DFT results

MgAu2HfO4 in C2/c | r2SCAN | unit-cell volume 433.0 Å³ | number of formula units Z 4
KRb2Pb2Cl8 in P-1 | PBEsol | cell volume 530.7 Å³ | number of formula units Z 1 | volume per atom 40.82 Å³
Ba3Pd4P4 in P1 | r2SCAN | unit cell volume (Z = 1) 290.5 Å³ | volume per atom 26.41 Å³
MoCo2Ni in Fmmm | EAM (force field) (remark: doubtful: it relaxed to a cell whose proportions differ from the given one's by over 8%) | conventional cell volume 194.6 Å³ | number of atoms in the cell 16
Ca2YMg3 in P4/mmm | PBEsol | unit-cell volume (6 atoms) 173.6 Å³ | volume per atom 28.94 Å³
CaIn2 in P6_3/mmc | PBEsol | unit-cell volume 155.8 Å³ | number of formula units Z 2 | volume per atom 25.96 Å³
ordered WSe1.25Te0.75 in Cm | PET-OMAD-S+D3(BJ) (machine-learned potential) | conventional cell volume 489.5 Å³ | number of atoms in the cell 24 | volume per atom 20.40 Å³
MgMnO3 in Cmcm | r2SCAN (remark: not the ground state) | volume of the conventional unit cell (20 atoms) 270.1 Å³
UB4 in P4/mbm | MACE-MPA-0 (a learned potential that was trained on PBE), at its own relaxed structure and not DFT's | unit cell volume 197.2 Å³ | number of atoms in the cell 20
In2Al5As4P3 in R3m | GFN1-xTB (tight binding) | unit cell volume (hexagonal axes, Z = 3) 952.5 Å³ | volume per atom 22.68 Å³
RbMgAlH6 in Imma | r2SCAN | unit cell volume 437.0 Å³ | number of formula units Z 4
CaAl2Si2As2 in R-3m | HSE06+D3 | cell volume V (hexagonal axes, Z = 3) 448.6 Å³
ordered Sn0.2Ge0.8Se0.4Te0.6 in R3m | HSE06 | conventional cell volume (hexagonal axes, 30 atoms) 802.1 Å³ | volume per atom 26.74 Å³
CsFeO2 in C2/c | r2SCAN+U | unit cell volume (16 atoms) 338.9 Å³
La6Mg5Zn in Cmmm | r2SCAN | cell volume V 733.4 Å³ | number of formula units Z 2
MoTe3O12 in P-1 | r2SCAN+rVV10 | volume of the unit cell 184.3 Å³ | number of atoms in the cell 16